First-principles data

TaSn3S4Se4 (Pm, no. 6), 2D sheet, 3-layer slab
functional: r2SCAN+D3(BJ)
cleavage energy Ecl: 0.32 J/m2

Sc3MnIr4 intermetallic (P4/mmm, no. 123)
functional: r²SCAN
average net Bader charge per Sc atom: 1.63 e
average net Bader charge per Mn atom: 0.93 e
average net Bader charge per Ir atom: -1.45 e

gallium aluminum tungsten oxide (GaAlW3O12) (P2_13, no. 198)
functional: r2SCAN, for its lowest face
E_surf: 0.67 J/m2
surface ionisation potential (IP) of the facet: 8.38 eV

WTiCo8Al2 (P3m1)
functional: PET-OMat-S (machine-learned potential)
ΔHf: -0.19 eV atom⁻¹

Hf2Rh5Sn (Pbam)
functional: r²SCAN
density of electronic states at εF: 0.43 per eV per atom

Ba2SnSbO6 (Fm-3m, no. 225)
functional: TPSS
DOS within ~0.2 eV of EF: 0.084 states/eV per atom

glassy Ga–O (40 at.% Ga and 60 at.% O), Ti_{i} defect, averaged over sites, EF = E_VBM, μ_Ti from ω-Ti
functional: r²SCAN
remark: the same calculation in HSE06 failed its lab check; a learned potential made the glass
ΔEf (charge state +3): -8.31 eV
ΔEf (charge state +2): -5.98 eV
ΔEf (charge state +1): -3.29 eV

C7H8CuIN2O2 (P-1, no. 2)
functional: r2SCAN+rVV10
minimum Cu–I interatomic distance: 2.60 Å